{"formula": "VCo9Al2", "sg": "P4/mmm", "xc": "r2SCAN", "real relative permittivity (n² − k²) at 633 nm": -8.9, "imaginary permittivity ε″ at 633 nm": 25}
{"formula": "GaCr2O6", "sg": "P42/mnm", "xc": "r2SCAN+U", "real relative permittivity (n² − k²) at 633 nm": 0.68, "imaginary permittivity ε″ at 633 nm": 2.5}